PET-OMat-S (machine-learned potential) predicts that In<sub>2</sub>Bi in Fd-3m, #227 has a volume of the conventional unit cell (24 atoms) of 709.9 Å³.
hybrid DFT (HSE06) gives CoPt<sub>3</sub>Ni<sub>3</sub> in Imm2, #44 a unit cell volume of 188.2 Å³, a number of atoms in the cell of 14 and a volume per atom of 13.44 Å³.
DFT (PBE) predicts that bcc wolfram has a cell volume V (2 atoms) of 32.20 Å³ and a volume per atom of 16.10 Å³.
AM05 predicts that HfCuNiAl in P6<sub>3</sub>mc, #186 has a unit cell volume (Z = 2) of 114.9 Å³.
DFT (r2SCAN) predicts that V4NiPd in P2/m has a unit cell volume of 77.53 Å³, a number of formula units Z of 1 and a volume per atom of 12.92 Å³.
DFT (PBEsol) predicts that InAu<sub>2</sub>As<sub>2</sub>P in P3m1, #156 has a unit-cell volume (12 atoms) of 286.9 Å³.
GAM gives SrCa2NSb in P4/mmm a cell volume V (5 atoms) of 129.3 Å³.
DFT (r2SCAN) gives TaNbW<sub>2</sub>O<sub>8</sub> in Cmm2, #35 a unit cell volume of 277.0 Å³ and a number of atoms in the cell of 24.
DFT (PBEsol) predicts that In<sub>2</sub>H<sub>2</sub>I<sub>3</sub>Br in Fmm2, #42 has a volume of the conventional unit cell of 950.4 Å³ and a number of formula units Z of 4.
TM predicts that Al<sub>3</sub>BN<sub>3</sub>P in P3m1, #156 has a unit cell volume of 86.91 Å³ and a number of formula units Z of 1.
DFT (r2SCAN) predicts that Mg2Sc2MnS6 in C2/m has a volume of the conventional unit cell (Z = 2) of 426.9 Å³.
DFT (r2SCAN) gives SrNi<sub>2</sub>As<sub>4</sub> in I4/mmm, #139 a volume of the unit cell of 286.3 Å³, a number of formula units Z of 2 and a volume per atom of 20.45 Å³.
DFT (r2SCAN) gives PtCuAl<sub>4</sub> in P4/mmm, #123 a cell volume of 100.3 Å³, a number of formula units Z of 1 and a volume per atom of 16.72 Å³.
DFT (PBEsol) gives zinc molybdenum oxide in Cmcm, #63 a unit cell volume of 311.3 Å³, a number of atoms in the cell of 24 and a volume per atom of 12.97 Å³.
PET-MAD-S 1.6 (machine-learned potential) predicts that InSc<sub>2</sub>Al<sub>4</sub>N<sub>7</sub> in R3m, #160 has a volume of the conventional unit cell (hexagonal axes, 42 atoms) of 514.3 Å³.
DFT (LDA) predicts that CsTbCdSe<sub>3</sub> in Cmcm, #63 has a conventional cell volume of 699.4 Å³ and a number of formula units Z of 4.